Task: estimate the HSE06 result for the Zn_{i} defect in Zn2CaAs2 [No. 164] (remark: further charges may be stable).
Answer: (2+/+) charge transition level above the VBM 0.18 eV, (2+/+) charge transition level below the CBM 1.10 eV, (+/0) charge transition level above the VBM 0.63 eV and (+/0) charge transition level below the CBM 0.65 eV

Task: estimate the HSE06 result for the Ce_{Si} defect in a-Hf–Si–O (16.7 at.% Hf, 16.7 at.% Si and 66.7 at.% O) (remark: this method missed its lab check; a learned potential made the glass; only 3 of 6 sites gave a value).
Answer: standard deviation of the vertical +1 → 0 trap level above the valence band edge, taken over sites 0.08 eV

Task: estimate the PBEsol result for Mn3CrMo2 [No. 166].
Answer: density of electronic states g(E) within roughly 0.2 eV on either side of the Fermi level 1.463 states/eV per atom

Q: What does r2SCAN give for Sn4Co4Sr3 [No. 217]?
A: The real part of the dielectric function at 633 nm is -2.1 and the dielectric loss factor ε″ at 633 nm wavelength is 16.

Q: What does r²SCAN+rVV10 give for AgSn2Se3S [R-3m]?
A: The ρλ along the worst axis is 26.6 ×10⁻¹⁶ Ω m².

Q: What does r2SCAN give for WHoO4Br [No. 2]?
A: The dNN(W–O) is 1.76 Å, the dNN(Ho–O) is 2.22 Å and the dNN(Ho–Br) is 2.88 Å.

Task: estimate the r²SCAN+rVV10 result for CdHg2I4 [No. 121].
Answer: density 5.40 g/cm3, ΔE vs. competing phases 96 meV per atom and cohesive energy per atom 1.61 eV per atom

Task: estimate the HSE06 + spin-orbit coupling result for free holes in C4H5LiO2 [No. 15].
Answer: Seebeck coefficient (1e+18 cm⁻³ doping, 600 K) 681 uV/K, Seebeck coefficient (1e+19 cm⁻³ doping, 600 K) 483 uV/K and Seebeck coefficient (1e+20 cm⁻³ doping, 600 K) 286 uV/K

Q: What does r2SCAN give for GaAgCa [No. 187]?
A: The reflectance at a wavelength of 450 nm is 68 %, the reflectance at a wavelength of 550 nm is 59 %, the reflectance at a wavelength of 633 nm is 53 % and the reflectance at a wavelength of 650 nm is 59 %.

Task: estimate the r²SCAN+rVV10 result for TiSbS4 [No. 10].
Answer: Ti 3d orbital occupancy per atom 2.6, mean energy of the filled titanium 3d states measured from the Fermi level -3.02 eV, Sb 5s orbital occupancy per atom 1.6, mean energy of the filled antimony 5s states measured from the Fermi level -9.71 eV, Sb 5p orbital occupancy per atom 2.4 and S 3p orbital occupancy per atom 4.6

Task: estimate the LDA result for Ta4Pt [I4/m].
Answer: density of electronic states g(E) within roughly 0.4 eV on either side of the Fermi level 0.779 states/eV per atom

Task: estimate the r2SCAN result for Ir4RhCr3 [No. 139].
Answer: elastic shear modulus 170 GPa, tensile modulus 418 GPa, Poisson's coefficient ν 0.23, density 15.6 g/cm3, hydrostatic bulk modulus 257 GPa and Ranganathan–Ostoja-Starzewski anisotropy index 0.47